Simulation summary

Antisite Zn on the Sn sublattice in ZnSnF6 [#148] was studied in r2SCAN with HSE06 band edges (remark: further charges may be stable), where its ε(2-/-) − Ev equals 4.44 eV and its Ec − ε(2-/-) equals 1.92 eV. A H interstitial in β-Mg2SiO4 was studied in DD-RSH-CAM, where its ε(-/+) − Ev equals 6.27 eV and its Ec − ε(-/+) equals 2.57 eV. The As self-interstitial in LaAsO4 [#88] was studied in HSE06 hybrid DFT, where its ε(-/+) − Ev equals 3.90 eV, its Ec − ε(-/+) equals 2.38 eV, its ε(3-/-) − Ev equals 4.72 eV and its Ec − ε(3-/-) equals 1.56 eV. Y incorporated on the Ba sublattice in Ba(PF6)F [#2] was studied in r2SCAN with HSE06 band edges, where its ε(-/+) − Ev equals 5.52 eV and its Ec − ε(-/+) equals 3.16 eV. Within DD-RSH-CAM, Mg incorporated on the Sc sublattice in Sc2TeSe2 [#71] is found to have an ε(-/0) − Ev of 0.00 eV and an Ec − ε(-/0) of 1.52 eV. Within r2SCAN+rVV10 with HSE06 band edges, Tb incorporated on the Zn sublattice in ZnTe (remark: 4f levels left out) is found to have an ε(-/+) − Ev of 2.01 eV and an Ec − ε(-/+) of 0.31 eV. Antisite N on the B sublattice in BN [#194] was studied in HSE06 hybrid DFT (remark: further charges may be stable; The perfect crystal gains by a distortion that a defect or a carrier set off in another calculation, so it is probably unstable at 0 K, and these numbers are for the undistorted form), where its ε(0/+) − Ev equals 1.46 eV and its Ec − ε(0/+) equals 3.30 eV. Within HSE06 hybrid DFT, antisite S on the Zn sublattice in zinc-blende ZnS [#216] is found to have an ε(+/2+) − Ev of 0.31 eV, an Ec − ε(+/2+) of 3.06 eV, an ε(0/+) − Ev of 0.64 eV, an Ec − ε(0/+) of 2.73 eV, an ε(-/0) − Ev of 2.09 eV and an Ec − ε(-/0) of 1.28 eV. C incorporated on the O sublattice in NaNO [#14] (site 4e at 0.27 0.55 0.18) was studied in HSE06 hybrid DFT, where its ε(+/2+) − Ev equals 0.57 eV, its Ec − ε(+/2+) equals 4.33 eV, its ε(0/+) − Ev equals 1.48 eV, its Ec − ε(0/+) equals 3.41 eV, its ε(-/0) − Ev equals 3.99 eV and its Ec − ε(-/0) equals 0.91 eV. A vanadium vacancy in scheelite-type YVO4 [#88] was studied in HSE06 hybrid DFT (remark: further charges may be stable), where its ε(5-/2-) − Ev equals 3.30 eV and its Ec − ε(5-/2-) equals 1.10 eV. Antisite Te on the Zn sublattice in Hg2ZnTe3 [#9] was studied in r2SCAN+rVV10 with HSE06 band edges, where its ε(+/2+) − Ev equals 0.05 eV, its Ec − ε(+/2+) equals 0.61 eV, its ε(0/+) − Ev equals 0.36 eV and its Ec − ε(0/+) equals 0.30 eV. A S vacancy in BaAuSF [#67] was studied in HSE06 hybrid DFT, where its ε(0/+) − Ev equals 0.02 eV, its Ec − ε(0/+) equals 2.34 eV, its ε(2-/0) − Ev equals 1.95 eV and its Ec − ε(2-/0) equals 0.41 eV. The Au self-interstitial in Y3Au3Bi4 [#220] was studied in DD-RSH-CAM, where its ε(0/+) − Ev equals 0.60 eV and its Ec − ε(0/+) equals 0.00 eV. The Sr self-interstitial in Sr3B2S6 [#15] was studied in r2SCAN with HSE06 band edges (remark: further charges may be stable), where its ε(+/2+) − Ev equals 2.05 eV, its Ec − ε(+/2+) equals 1.25 eV, its ε(0/+) − Ev equals 2.67 eV and its Ec − ε(0/+) equals 0.63 eV. Within HSE06 hybrid DFT, Cl on S's site in NdEr3S6 [P21/m] (site 2e at 0.48 0.25 0.11) (remark: further charges may be stable; 4f levels left out) is found to have an ε(0/+) − Ev of 1.76 eV and an Ec − ε(0/+) of 0.04 eV. Within HSE06 hybrid DFT, As incorporated on the Si sublattice neighboring a H interstitial in zinc-blende Si0.5Ge0.5 (an ordered alloy) (remark: As_Si–H_i(0) can rearrange into a lower defect; As_Si–H_i can rearrange into a lower defect) is found to have an ε(0/2+) − Ev of 0.07 eV and an Ec − ε(0/2+) of 1.03 eV. La incorporated on the Al sublattice neighboring Si incorporated on the Al sublattice in α-Al2O3 [#167] was studied in PBE0, where its ε(2+/3+) − Ev equals 0.46 eV, its ε(+/2+) − Ev equals 0.85 eV and its ε(-/+) − Ev equals 7.29 eV. Within HSE06 hybrid DFT, Cl incorporated on the O sublattice in alpha-PbO [#129] (remark: further charges may be stable) is found to have an ε(0/+) − Ev of 1.94 eV and an Ec − ε(0/+) of 0.02 eV. Within HSE06 hybrid DFT, N incorporated on the O sublattice in α-PbO2-type GeO2 is found to have an ε(-/0) − Ev of 2.73 eV and an Ec − ε(-/0) of 1.24 eV. Si incorporated on the Hf sublattice neighboring a Cu interstitial in monoclinic HfO2 was studied in PBE0, where its ε(2+/3+) − Ev equals 1.02 eV, its ε(+/2+) − Ev equals 2.92 eV, its ε(0/+) − Ev equals 4.51 eV and its ε(-/0) − Ev equals 4.85 eV. Within HSE06 hybrid DFT, C on a lattice site neighboring a Na interstitial in Si (remark: the host may rearrange around C_Si–Na_i(-1)) is found to have an ε(-/+) − Ev of 0.88 eV and an Ec − ε(-/+) of 0.26 eV. Antisite Cd on the In sublattice in CdInPSe [#160] was studied in HSE06 hybrid DFT, where its ε(-/0) − Ev equals 0.05 eV and its Ec − ε(-/0) equals 1.31 eV. Within r2SCAN with HSE06 band edges, vanadium incorporated on the Cu sublattice in Cu2O3 [#43] (remark: further charges may be stable) is found to have an ε(+/2+) − Ev of 1.21 eV. Mg on In's site in Ba2InSbSe5 [Cmc21] was studied in r2SCAN+rVV10 with HSE06 band edges (remark: By its imaginary polar vibration the perfect crystal would distort at 0 K, and these numbers are for the undistorted form), where its ε(-/0) − Ev equals 0.01 eV and its Ec − ε(-/0) equals 1.47 eV. Sn on Zn's site in ZnInGaO4 [R3m] was studied in HSE06 hybrid DFT (remark: further charges may be stable), where its ε(+/2+) − Ev equals 2.92 eV, its Ec − ε(+/2+) equals 0.11 eV, its ε(0/+) − Ev equals 3.00 eV and its Ec − ε(0/+) equals 0.03 eV. Within r2SCAN meta-GGA, N incorporated on the O sublattice neighboring antisite Si on the Hf sublattice in zircon-type HfSiO4 (remark: N_O–Si_Hf(+5) may not be converged; N_O–Si_Hf(+4) may not be converged) is found to have an ε(4+/5+) − Ev of -0.13 eV. Within HSE06 hybrid DFT, W incorporated on the Zr sublattice in ZrO2 [#137] is found to have an ε(+/2+) − Ev of 3.30 eV, an Ec − ε(+/2+) of 2.42 eV, an ε(0/+) − Ev of 3.73 eV, an Ec − ε(0/+) of 1.99 eV, an ε(3-/0) − Ev of 5.17 eV and an Ec − ε(3-/0) of 0.55 eV. Ba incorporated on the K sublattice in rock-salt KH was studied in HSE06 hybrid DFT (remark: further charges may be stable), where its ε(0/+) − Ev equals 3.82 eV and its Ec − ε(0/+) equals 0.68 eV. Within r2SCAN+rVV10 with HSE06 band edges, a H interstitial in ordered In0.2Al0.8Sb [#44] is found to have an ε(-/+) − Ev of 0.44 eV and an Ec − ε(-/+) of 1.16 eV. Within r2SCAN meta-GGA, C incorporated on the Si sublattice in β-Si3N4 is found to have an ε(0/+) − Ev of -0.01 eV and an ε(2-/0) − Ev of 3.59 eV. Within r2SCAN with HSE06 band edges, the Si self-interstitial in zircon-type ZrSiO4 is found to have an ε(2+/4+) − Ev of 4.10 eV, an Ec − ε(2+/4+) of 2.34 eV, an ε(0/2+) − Ev of 4.66 eV, an Ec − ε(0/2+) of 1.78 eV, an ε(2-/0) − Ev of 5.24 eV and an Ec − ε(2-/0) of 1.20 eV. Within HSE06 hybrid DFT, an O vacancy in NaZnPO4 [#14] (site 4e at 0.31 0.64 0.09) (remark: further charges may be stable) is found to have an ε(0/2+) − Ev of 2.49 eV and an Ec − ε(0/2+) of 3.38 eV.